First-principles data

formula & symmetry & theory & result \\
\hline
rhombohedral Ag$_{3}$BiS$_{2}$Cl$_{2}$ & R$\bar{3}$m & r2SCAN+rVV10 & cell volume V (hexagonal axes) 511.2 Å³; number of atoms in the cell 24; volume per atom 21.30 Å³ \\
monoclinic BiBrCl$_{6}$ & C2 & vdW-DF3-opt2 & cell volume V 493.9 Å³; number of formula units Z 2 \\
MgHfO3 & C2/m & DFT-PBE & cell volume V (Z = 4) 257.9 Å³ \\
rhombohedral barium hexafluoronickelate(IV) & R$\bar{3}$m & DFT-PBEsol & cell volume V (hexagonal axes) 320.2 Å³; number of atoms in the cell 24; volume per atom 13.34 Å³ \\
monoclinic sodium manganese dioxide & P2/c & DFT-PBEsol & cell volume V 85.04 Å³; number of atoms in the cell 8; volume per atom 10.63 Å³ \\
tetragonal La$_{2}$Mn$_{2}$O$_{3}$Se$_{2}$ & I4/mmm & DFT-HSE06 & cell volume V (Z = 2) 325.1 Å³ \\
cubic ScNbMnFe & P$\bar{4}$3m & DFT-PBEsol & cell volume V (16 atoms) 227.4 Å³ \\
MgCu2SiS2TeSe & Cm & DFT-r2SCAN & cell volume V 342.4 Å³; number of formula units Z 2 \\
monoclinic PdNi$_{7}$Ge$_{4}$Si$_{4}$ & Pm & DFT-PBEsol & cell volume V 205.3 Å³; number of atoms in the cell 16 \\
B20 ruthenium monosilicide & - & LAK & cell volume V (8 atoms) 106.5 Å³; volume per atom 13.31 Å³ \\
hexagonal HfTiZn$_{4}$Al$_{2}$ & P$\bar{6}$m2 & BEEF-vdW & cell volume V (8 atoms) 133.0 Å³ \\
monoclinic InGa$_{3}$As$_{3}$N & Pm & DFT-r2SCAN & cell volume V 165.5 Å³; number of formula units Z 1 \\